Computed values

With r²SCAN+U shifted to the HSE06 gap, we obtain for V5W(PO4)6 (P1) a theoretical onset above band gap of 0.01 eV, an onset of direct absorption at 10 per μm of 3.63 eV, a direct absorption at 589 nm of 0.019 per μm and an efficiency of an ideal solar cell 0.5 μm thick by direct absorption of 19.1 %. With r²SCAN+rVV10 shifted to the HSE06 gap, we obtain for Ba8AsP3Br4 (R-3m) a theoretical onset above band gap of 0.03 eV, an onset of direct absorption at 10 per μm of 2.52 eV, a direct absorption at 589 nm of 6.1 per μm and an efficiency of an ideal solar cell 0.5 μm thick by direct absorption of 25.6 %. With r²SCAN+rVV10 shifted to the HSE06 gap, we obtain for monoclinic Cs2P3Se6 (#14) a theoretical onset above band gap of 0.27 eV, an onset of direct absorption at 10 per μm of 2.87 eV, a direct absorption at 589 nm of 0.00 per μm and an efficiency of an ideal solar cell 0.5 μm thick by direct absorption of 12.6 %. Calculations on tetragonal SnSb4O12 (#139) with r²SCAN shifted to the HSE06 gap yield a theoretical onset above band gap of 0.48 eV, an onset of direct absorption at 10 per μm of 4.06 eV, a direct absorption at 589 nm of 0.00 per μm and an efficiency of an ideal solar cell 0.5 μm thick by direct absorption of 3.9 %. With r²SCAN+rVV10 shifted to the HSE06 gap, we obtain for orthorhombic KEuPS4 (#62) a theoretical onset above band gap of 0.11 eV, an onset of direct absorption at 10 per μm of 2.83 eV, a direct absorption at 589 nm of 0.00 per μm and an efficiency of an ideal solar cell 0.5 μm thick by direct absorption of 15.1 %. With r²SCAN+U shifted to the HSE06 gap, we obtain for monoclinic Rb2Ni2PoO6 (#12) a theoretical onset above band gap of 0.57 eV, an onset of direct absorption at 10 per μm of 3.84 eV, a direct absorption at 589 nm of 0.00 per μm and an efficiency of an ideal solar cell 0.5 μm thick by direct absorption of 3.7 %. Calculations on BaSrYWO6 (P2) with r²SCAN+U shifted to the HSE06 gap yield a theoretical onset above band gap of 0.63 eV, an onset of direct absorption at 10 per μm of 1.69 eV, a direct absorption at 589 nm of 0.66 per μm and an efficiency of an ideal solar cell 0.5 μm thick by direct absorption of 9.8 %. With r²SCAN+rVV10 shifted to the HSE06 gap, we obtain for C28H16N4O2S2 (P-1) a theoretical onset above band gap of 0.03 eV, an onset of direct absorption at 10 per μm of 0.98 eV and an efficiency of an ideal solar cell 0.5 μm thick by direct absorption of 23.5 %. Calculations on RuOsTe4 (P2/m) with r²SCAN shifted to the HSE06 gap yield a theoretical onset above band gap of 0.70 eV, an onset of direct absorption at 10 per μm of 1.86 eV, a direct absorption at 589 nm of 19 per μm and an efficiency of an ideal solar cell 0.5 μm thick by direct absorption of 15.3 %. Calculations on tetragonal francium lithium cadmium telluride FrLiCdTe2 (#119) with r²SCAN+rVV10 shifted to the HSE06 gap yield a theoretical onset above band gap of 0.04 eV, an onset of direct absorption at 10 per μm of 3.17 eV, a direct absorption at 589 nm of 0.00 per μm and an efficiency of an ideal solar cell 0.5 μm thick by direct absorption of 15.8 %. With r²SCAN shifted to the HSE06 gap, we obtain for tetragonal Li2Zr2CoIrSn2 (#115) a theoretical onset above band gap of 0.57 eV, an onset of direct absorption at 10 per μm of 2.17 eV, a direct absorption at 589 nm of 4.2 per μm and an efficiency of an ideal solar cell 0.5 μm thick by direct absorption of 15.3 %. Calculations on Li3AgZr2S6 (C2/m) with r²SCAN shifted to the HSE06 gap yield a theoretical onset above band gap of 0.71 eV, an onset of direct absorption at 10 per μm of 2.76 eV, a direct absorption at 589 nm of 1.8 per μm and an efficiency of an ideal solar cell 0.5 μm thick by direct absorption of 17.2 %. With r²SCAN shifted to the HSE06 gap, we obtain for tetragonal PrBiCu2O2Se2 (#99) (remark: 4f levels left out) a theoretical onset above band gap of 0.05 eV, an onset of direct absorption at 10 per μm of 2.56 eV, a direct absorption at 589 nm of 4.5 per μm and an efficiency of an ideal solar cell 0.5 μm thick by direct absorption of 31.1 %. With r²SCAN+rVV10 shifted to the HSE06 gap, we obtain for tetragonal C28H16N10NiS4 (#82) a theoretical onset above band gap of 0.38 eV, an onset of direct absorption at 10 per μm of 2.66 eV, a direct absorption at 589 nm of 0.00 per μm and an efficiency of an ideal solar cell 0.5 μm thick by direct absorption of 11.8 %. With r²SCAN shifted to the HSE06 gap, we obtain for Cu2(SO4)3 (R-3) a theoretical onset above band gap of 0.10 eV, an onset of direct absorption at 10 per μm of 1.78 eV, a direct absorption at 589 nm of 41 per μm and an efficiency of an ideal solar cell 0.5 μm thick by direct absorption of 26.6 %. Calculations on trigonal CaMg2Bi2 intermetallic (#164) with r²SCAN shifted to the HSE06 gap+SOC yield a theoretical onset above band gap of 0.28 eV, an onset of direct absorption at 10 per μm of 1.89 eV, a direct absorption at 589 nm of 18 per μm and an efficiency of an ideal solar cell 0.5 μm thick by direct absorption of 13.5 %.